| formula | symmetry | functional | result |
|---|---|---|---|
| Mn5Ge3N | P63/mcm | DFT-r2SCAN | unit cell volume 236.2 Å³; number of atoms in the cell 18; volume per atom 13.12 Å³ |
| Nb2AsP | Imm2 | DFT-r2SCAN | unit cell volume 134.2 Å³; number of formula units Z 2; volume per atom 16.77 Å³ |
| Cu4Ti2Sc | I4/mmm | DFT-r2SCAN | unit cell volume 201.6 Å³; number of atoms in the cell 14; volume per atom 14.40 Å³ |
| NbTaSr2N2O4 | I4 | DFT-r2SCAN | unit cell volume 266.9 Å³; number of formula units Z 2 |
| Al2TaTi | Pmmm | DFT-r2SCAN | unit cell volume 65.05 Å³; number of formula units Z 1 |
| ZnTe | - | PBEsol+D3(BJ)+SOC | unit cell volume (Z = 4) 216.1 Å³ |
| B2 LiCl | - | r2SCAN+D4 | unit cell volume (Z = 1) 34.39 Å³ |
| K3CuO2F2 | Cmcm | r2SCAN+rVV10 | unit cell volume 546.9 Å³; number of formula units Z 4 |
| Cr2WB3 | Cmcm | SevenNet-0 (machine-learned potential) | unit cell volume 220.0 Å³; number of formula units Z 4 |
| ZnMnSeTe | R-3m | PET-OMat-S (machine-learned potential) | unit cell volume (hexagonal axes, 24 atoms) 522.5 Å³; volume per atom 21.77 Å³ |
| WRb2I6 | Fm-3m | PET-OMat-S (machine-learned potential) | unit cell volume 1575 Å³; number of formula units Z 4; volume per atom 43.74 Å³ |
| Zr4TiS3Se7 | P3m1 | vdW-DF2 | unit cell volume 401.1 Å³; number of atoms in the cell 15 |
| RuSiO4 | P-421m | DFT-r2SCAN | unit cell volume (Z = 2) 109.6 Å³; volume per atom 9.130 Å³ |
| MgK2H4 | I4/mmm | DFT-PBEsol | unit cell volume (Z = 2) 213.6 Å³ |
| TaY3O7 | C2221 | DFT-PBEsol | unit cell volume (44 atoms) 576.6 Å³ |
| TaNbW2S8 | Pmm2 | r2SCAN+D4 | unit cell volume 228.1 Å³; number of formula units Z 1 |